Simulation summary

[rev-vdW-DF2] 2H-SnS2: unit cell volume = 69.00 Å³, number of formula units Z = 1, volume per atom = 23.00 Å³
[r2SCAN] hafnium zirconium sulfide HfZrS4 in I-4m2, tetragonal: volume of the conventional unit cell = 284.8 Å³, number of atoms in the cell = 12
[PBEsol] YAuP in P-6m2: cell volume V = 58.15 Å³, number of atoms in the cell = 3
[PBEsol] HfScB4 in P6/mmm: cell volume = 58.66 Å³, number of atoms in the cell = 6
[PBEsol] yttrium ruthenium silicide YRuSi in P-6m2, hexagonal: unit cell volume = 56.30 Å³, number of atoms in the cell = 3, volume per atom = 18.77 Å³
[PET-OMAD-S (machine-learned potential)] magnesium zinc telluride MgZnTe2 in R3m, rhombohedral: unit cell volume (hexagonal axes, 12 atoms) = 367.2 Å³
[PBEsol] intermetallic VWFe2 in P4/mmm, tetragonal: volume of the unit cell = 47.97 Å³, number of atoms in the cell = 4, volume per atom = 11.99 Å³
[r2SCAN+rVV10] strontium arsenide SrAs2 in I4/mmm, tetragonal: cell volume = 158.9 Å³, number of formula units Z = 2